r2SCAN run on ScZr2FeCu2Al3 [Amm2] finished: normalized volume derivative of the magnetic moment, (V/M)(dM/dV) = 1.83, inverse volume compressibility = 116 GPa
r2SCAN run on ZrCoGe2 [P4/nmm] finished: normalized volume derivative of the magnetic moment, (V/M)(dM/dV) = 7.08, inverse volume compressibility = 117 GPa
r2SCAN run on Sc4HfAl2 [R-3m] finished: normalized volume derivative of the magnetic moment, (V/M)(dM/dV) = 2.20, inverse volume compressibility = 71.2 GPa
r2SCAN run on Fe5Co4Ge [C2/m] finished: normalized volume derivative of the magnetic moment, (V/M)(dM/dV) = 0.52, inverse volume compressibility = 188 GPa
r2SCAN run on Ni15Al4Sb [P4/mmm] finished: normalized volume derivative of the magnetic moment, (V/M)(dM/dV) = 1.48, inverse volume compressibility = 199 GPa
r2SCAN run on Fe3PdSb8 [P2/m] finished: normalized volume derivative of the magnetic moment, (V/M)(dM/dV) = 3.16, inverse volume compressibility = 77.7 GPa
r2SCAN run on SrCa11 [P6/mmm] finished: normalized volume derivative of the magnetic moment, (V/M)(dM/dV) = -0.68, inverse volume compressibility = 16.4 GPa
r2SCAN run on CoInCr4Se8 [F-43m] finished: normalized volume derivative of the magnetic moment, (V/M)(dM/dV) = 0.51, inverse volume compressibility = 71.9 GPa
r2SCAN run on Co2Ni2Cu [P-3m1] finished: normalized volume derivative of the magnetic moment, (V/M)(dM/dV) = 0.55, inverse volume compressibility = 207 GPa
r2SCAN run on Y3FeGa3Sn2 [P-62m] finished: normalized volume derivative of the magnetic moment, (V/M)(dM/dV) = 1.01, inverse volume compressibility = 72.0 GPa
r2SCAN run on VCoGe [Pnma] finished: normalized volume derivative of the magnetic moment, (V/M)(dM/dV) = 2.54, inverse volume compressibility = 161 GPa
r2SCAN run on YMnRuP2 [I-4m2] finished: normalized volume derivative of the magnetic moment, (V/M)(dM/dV) = 1.13, inverse volume compressibility = 139 GPa
r2SCAN run on FeRhIrAl [F-43m] finished: normalized volume derivative of the magnetic moment, (V/M)(dM/dV) = 0.42, inverse volume compressibility = 230 GPa
r2SCAN run on Rb6O [P6_3/m] finished: normalized volume derivative of the magnetic moment, (V/M)(dM/dV) = -0.18, inverse volume compressibility = 3.2 GPa
r2SCAN run on Sc2V3Si4 [P2_1/c] finished: normalized volume derivative of the magnetic moment, (V/M)(dM/dV) = 20.8, inverse volume compressibility = 137 GPa
r2SCAN run on Mn2Co2Ir2AlSi [P-4m2] finished: normalized volume derivative of the magnetic moment, (V/M)(dM/dV) = 0.47, inverse volume compressibility = 223 GPa
r2SCAN run on VCoPd6 [P4/mmm] finished: normalized volume derivative of the magnetic moment, (V/M)(dM/dV) = 1.06, inverse volume compressibility = 183 GPa
r2SCAN run on Ti3CoAu [Cmcm] finished: normalized volume derivative of the magnetic moment, (V/M)(dM/dV) = 1.98, inverse volume compressibility = 138 GPa
r2SCAN run on Mg2Mn3ScS8 [C2/m] finished: normalized volume derivative of the magnetic moment, (V/M)(dM/dV) = 0.37, inverse volume compressibility = 73.1 GPa
r2SCAN+rVV10 run on C8H20Cu4N2O18P4 [P-1] finished: normalized volume derivative of the magnetic moment, (V/M)(dM/dV) = 0.02, inverse volume compressibility = 26.3 GPa
r2SCAN run on Hf2VPd9 [P4/mmm] finished: normalized volume derivative of the magnetic moment, (V/M)(dM/dV) = 0.99, inverse volume compressibility = 188 GPa
r2SCAN run on MnFe2AuN [P4/mmm] finished: normalized volume derivative of the magnetic moment, (V/M)(dM/dV) = 0.45, inverse volume compressibility = 185 GPa
r2SCAN run on Fe3Sn [Pmmn] finished: normalized volume derivative of the magnetic moment, (V/M)(dM/dV) = 0.57, inverse volume compressibility = 117 GPa
r2SCAN run on LaFe6Sn6 [P6/mmm] finished: normalized volume derivative of the magnetic moment, (V/M)(dM/dV) = 0.68, inverse volume compressibility = 93.4 GPa